With DFT (r2SCAN), we obtain for half-Heusler TiPtSb a ρ_calc of 9.99 g cm⁻³, an E_coh of 5.04 eV atom⁻¹ and a Fermi-level density of states of 0.95 per eV per atom. Calculations on YRhB₂ (Pnma) (nonmagnetic calculation) with DFT (r2SCAN) yield a ρ_calc of 7.06 g cm⁻³, an E_coh of 6.26 eV atom⁻¹ and a Fermi-level density of states of 0.09 per eV per atom. With DFT (PBE), we obtain for CrCl3 (Pm-3m) a ρ_calc of 2.52 g cm⁻³ and an E_coh of 2.96 eV atom⁻¹. Experiment gives CrCl3 (hexagonal) a density of 2.87 g/cm³ (298 K). Experiment gives CrCl3 (phase not stated) a cohesive energy of 3.19 eV per atom (heats of formation). With DFT (r2SCAN), we obtain for CsNb(PO₄)₂ (C2/c) a ρ_calc of 3.39 g cm⁻³, a ΔE vs. competing phases of -23 meV atom⁻¹ and an E_coh of 5.67 eV atom⁻¹.